Simulation summary

Q: What does hybrid DFT (HSE06) give for RbMgRhI6 (Imma)?
A: The calculated band gap is 1.02 eV.

Q: What does PET-OMat-S (machine-learned potential) give for antiperovskite Ti₃InC (Pm-3m, no. 221)?
A: The atomic volume is 15.3 Å³ per atom.